Simulation summary

AlNiRuTi (space group No. 216); PET-OMAD-S (machine-learned potential); K$_{0}$ 189 GPa